We ran PBE on Al2PSb (R3m) and found that its unit cell volume (hexagonal axes) is 303.3 Å³, its number of formula units Z is 3 and its volume per atom is 25.27 Å³.
We ran r2SCAN+rVV10 on KAg2SnCl8 (P-1, #2) and found that its unit cell volume is 307.2 Å³ and its number of atoms in the cell is 12.
When BiPtS3 (C2/m) is calculated with r2SCAN+rVV10, the unit cell volume is 449.4 Å³ and the number of formula units Z is 4.
When GaSi2Se (P3m1) is calculated with r2SCAN+rVV10, the unit cell volume is 358.6 Å³ and the number of atoms in the cell is 16.
We ran HSE03+SOC on AgCu2Al3 (P-3m1, #164) and found that its unit cell volume (Z = 1) is 87.08 Å³.
When YPd2Ga (Pnma, #62) is calculated with r2SCAN, the unit cell volume is 291.2 Å³ and the number of atoms in the cell is 16.
When RuAl12 (Im-3) is calculated with PET-OMat-S (machine-learned potential), the unit cell volume is 425.4 Å³ and the number of formula units Z is 2.
We ran r2SCAN on YCo5 (P6/mmm, #191) and found that its unit cell volume (Z = 1) is 82.38 Å³.
When NpAsTe (P4/nmm) is calculated with PET-OMat-S (machine-learned potential), the unit cell volume is 152.0 Å³ and the number of formula units Z is 2.
When Sr3Zn4Ga2 (C2/m, #12) is calculated with r2SCAN, the unit cell volume is 434.7 Å³, the number of formula units Z is 2 and the volume per atom is 24.15 Å³.
When ZrSnO4 (Cmmm, #65) is calculated with r2SCAN, the unit cell volume (12 atoms) is 150.2 Å³ and the volume per atom is 12.52 Å³.
When rhombohedral B13C2 is calculated with r2SCAN, the unit cell volume (hexagonal axes) is 333.9 Å³, the number of formula units Z is 3 and the volume per atom is 7.420 Å³.